DFT results

When Hf2N2S (P63/mmc) (-4.5% biaxial strain in the (0001) plane) is calculated with PBEsol, the hole conductivity effective mass (directional harmonic mean) is 0.409 m_0, the strain energy per atom is 77.40 meV/atom and the average in-plane stress (σ_xx + σ_yy)/2 (tensile > 0) is -20.96 GPa.